According to r²SCAN+D3(BJ), a sheet of W2S3Te (P2/m) (3 layers) has a cleavage energy E_cl of 0.49 J/m^2.

According to r2SCAN, tetragonal SrYbH2Cl2 (#99) has an energy above hull (E_hull) of 44 meV atom⁻¹, an E_coh of 3.59 eV per atom, a volumetric mass density of 5.18 g/cm3 and a formation energy with SOC of -1.720 eV per atom.

At the r²SCAN+U level, monoclinic CaNiScO4 (#13) shows a volume of 12.6 Å^3/atom.

At the r2SCAN level, orthorhombic TmAu3 (#59) shows an absorption cross section per unit volume of a small sphere in water from 400 to 700 nm of 25 μm²/μm³ and an absorption cross section per unit volume of a small sphere in water from 700 to 1350 nm of 4.9 μm²/μm³.

According to r2SCAN, AgCuZn2 (P63/mmc) (on the lattice of MgCuZn2) has an electronic density of states near the Fermi level (within about 0.2 eV) of 0.350 states/eV per atom.

According to HSE06, tetragonal La4SnPb3O4 (#107) has a calculated bandgap of 0.00 eV.

At the r²SCAN+rVV10 level, a neutral In vacancy (V(In)) in tetragonal K2In7Bi (#115) (under indium-rich conditions) shows an E_f of 0.52 eV.

At the HSE06 level, monoclinic Pb2PdCl6 (#14) shows a high-frequency dielectric constant of 4.57, an optical refractive index of 2.14, a Δn of 0.093, a below-bandgap Fresnel reflectance of 0.132 and an electronic polarizability α_e of 29.3 Å³ per formula unit.

According to r²SCAN+rVV10 shifted to the HSE06 gap, triclinic YS2Cl2 (#2) has a long-wavelength index of refraction of 2.03, a high-frequency dielectric constant of 4.14, a n(589 nm) of 2.16, a Δn(λ → ∞) of 0.254, a birefringence at 589 nm of 0.381 and a direct-transition absorption onset at α = 1 × 10⁴ cm⁻¹ of 2.49 eV.

At the HSE06 level, monoclinic CsAgDyCl5 (#15) (remark: 4f levels left out) shows a calculated smallest direct gap of 4.80 eV.

According to r2SCAN, tetragonal MnGaSn (#139) has an average vibrational frequency of the manganese atoms of 163 cm⁻¹, an average vibrational frequency of the gallium atoms of 134 cm⁻¹ and an average vibrational frequency of the tin atoms of 109 cm⁻¹.

At the r2SCAN level, orthorhombic TaCoNi2 (#59) shows a formation enthalpy of -0.26 eV per atom.